Computed values

We ran r²SCAN on Pd2P4SO11 (P2) and found that its nearest-neighbor distance averaged over O atoms is 1.529 Å and its nearest-neighbor distance averaged over S atoms is 2.060 Å.